First-principles data

Ag<sub>2</sub>CdTiO<sub>4</sub> (P2/c, monoclinic) by DFT (r2SCAN) (remark: no self-trapped carrier was found) → self-trapping energy of the electron polaron 0.00 eV